First-principles data

When the (10-10) surface of CrIr2 in P-62m (6.2 Å film) is calculated with PBEsol+DMFT, the largest persistent d-electron local moment in the paramagnet is 2.627 μB and the largest instantaneous d-shell moment m_inst is 3.176 μB.

When Ge2MnTe4 in C2/m is calculated with HSE06 hybrid DFT, the computed energy gap is 0.00 eV.

When monoclinic AuVO4 in Cc, no. 9 is calculated with r2SCAN+rVV10, the exfoliation energy is 20.7 meV/Å^2, the exfoliation energy per atom is 59 meV per atom and the monolayer ionization potential is 7.79 eV.

When monoclinic Ca4Ti4O11 in Pm, no. 6 is calculated with r2SCAN+U, the formation energy relative to the convex hull is 76 meV per atom and the D_calc is 3.88 g/cm³.

We ran r2SCAN meta-GGA on tetragonal CoFeAlSe4 in P4_122, no. 91 and found that its energy separation to the next valence band of the same spin is 0.00 eV.

When Cs6PbSe4 in P63mc is calculated with r2SCAN+rVV10, the volume per atom is 42.8 Å^3/atom.

When trigonal InGeO3 in P-31m, no. 162 is calculated with r2SCAN meta-GGA, the lattice vibrational free energy at 50 K is 66 meV per atom, the lattice vibrational free energy at 100 K is 65 meV per atom, the lattice vibrational free energy at 200 K is 56 meV per atom, the lattice vibrational free energy at 298 K is 39 meV per atom, the lattice vibrational free energy at 600 K is -48 meV per atom and the lattice vibrational free energy at 1000 K is -219 meV per atom.

We ran rVV10 on a two-dimensional structure of trigonal ScAgP2Se6 in P-31c, no. 163 (4 layers) and found that its computed energy gap is 1.46 eV.

We ran HSE06 hybrid DFT on arsenopyrite-type FeAsTe (-2% uniaxial strain along [010]) and found that its maximum distance from Te to its first-shell neighbors is 2.652 Å and its average Poisson strain is 0.259 %.

We ran r2SCAN+rVV10 with HSE06 band edges on trigonal La2O3(0001) grown on hexagonal InGaO3(0001) and found that its valence band discontinuity ΔEv (positive if higher in La2O3) is 2.02 eV and its conduction band discontinuity ΔEc (positive if higher in La2O3) is 4.00 eV.

We ran r2SCAN+rVV10 on orthorhombic aluminum oxide chloride in Pmmn, no. 59 (at 300 K) and found that its median vg (heat carriers, highest-κ direction) is 4.6 km/s and its median relaxation time τ of the heat carriers in the direction of maximum thermal conductivity is 23 ps.

We ran r2SCAN+rVV10 on tetragonal MgF2(101) on a monoclinic Te2O5(10-1) substrate, fit 3 and found that its work per unit area to separate the interface into two free surfaces is 1.13 J m-2, its minimum distance across the interface d_min is 2.00 Å and its dipole-induced potential shift at the interface is -0.374 eV.